With DFT (PBEsol), we obtain for Cu₂SnS₃ (Imm2, orthorhombic) a volume of the conventional unit cell (Z = 2) of 234.3 Å³.

With DFT (PBEsol), we obtain for ordered Cd₀.₅Hg₀.₅Se₀.₅Te₀.₅ (R3m, rhombohedral) a volume of the conventional unit cell (hexagonal axes) of 377.1 Å³, a number of atoms in the cell of 12 and a volume per atom of 31.43 Å³.

Calculations on Hf6GaSb2 (P-62m) with r2SCAN meta-GGA yield a volume of the conventional unit cell (Z = 1) of 189.3 Å³ and a volume per atom of 21.03 Å³.

With LAK, we obtain for cubic perovskite LaAlO₃ a volume of the conventional unit cell (Z = 1) of 55.44 Å³.

With r2SCAN meta-GGA, we obtain for MgPtSn₂ (Cmcm, orthorhombic) a volume of the conventional unit cell of 342.6 Å³ and a number of atoms in the cell of 16.

With DFT (PBEsol), we obtain for Mn₆Zn₂CSe (P4/mmm, tetragonal) a volume of the conventional unit cell (Z = 1) of 135.5 Å³ and a volume per atom of 13.55 Å³.

With r2SCAN meta-GGA, we obtain for Pt₅Pd (Cmmm, orthorhombic) a volume of the conventional unit cell of 182.4 Å³ and a number of atoms in the cell of 12.

Calculations on rock-salt NbC (Fm-3m) with DFT (PBE) yield a volume of the conventional unit cell of 90.06 Å³ and a number of formula units Z of 4.

Calculations on In₃GaAl₂N₆ (P3m1, trigonal) with MACE-MPA-0 (machine-learned potential) yield a volume of the conventional unit cell of 161.2 Å³ and a number of formula units Z of 1.

With r2SCAN+rVV10, we obtain for Ba₂ZnH₂ (I4/mmm, tetragonal) a volume of the conventional unit cell of 264.2 Å³ and a number of formula units Z of 2.

Calculations on Zn₃In (I4/mmm, tetragonal) with PET-OMat-S (machine-learned potential) yield a volume of the conventional unit cell of 144.9 Å³ and a number of formula units Z of 2.

Calculations on Sc₂InGaN₄ (C2/m, monoclinic) with PET-OMat-S (machine-learned potential) yield a volume of the conventional unit cell of 183.9 Å³ and a number of formula units Z of 2.

Calculations on W3MoSi8 (P2/m) with DFT (PBEsol) yield a volume of the conventional unit cell of 160.7 Å³ and a number of atoms in the cell of 12.

Calculations on hcp Au with PET-MAD-S 1.6 (machine-learned potential) yield a volume of the conventional unit cell of 35.74 Å³ and a number of atoms in the cell of 2.

Calculations on Pb₂ZrNbO₆ (Fm3̄m, cubic) with MACE-MPA-0 (machine-learned potential) yield a volume of the conventional unit cell of 573.4 Å³, a number of atoms in the cell of 40 and a volume per atom of 14.34 Å³.

Calculations on Zr2RuCo (R-3m) with DFT (PBEsol) (remark: not the ground state) yield a volume of the conventional unit cell (hexagonal axes) of 195.3 Å³ and a number of atoms in the cell of 12.